Calculated properties

With r²SCAN, we obtain for DyRhIn (P-62m, No. 189) a percentage lattice strain Δa/a at 1% volume dilatation of 0.28 and a per cent change in c-axis length for a unit-cell volume change of 1 per cent of 0.44.
Calculations on V$_{3}$B$_{4}$ (Immm, No. 71) with r²SCAN yield a percentage lattice strain Δa/a at 1% volume dilatation of 0.30, an axial strain ε$_{b}$ (%) at a volume strain of 1% of 0.40 and a per cent change in c-axis length for a unit-cell volume change of 1 per cent of 0.30.
Calculations on roquesite (copper indium sulfide) with r²SCAN yield a percentage lattice strain Δa/a at 1% volume dilatation of 0.35 and a per cent change in c-axis length for a unit-cell volume change of 1 per cent of 0.31.
With r²SCAN, we obtain for Lu (P63/mmc) a percentage lattice strain Δa/a at 1% volume dilatation of 0.32 and a per cent change in c-axis length for a unit-cell volume change of 1 per cent of 0.36.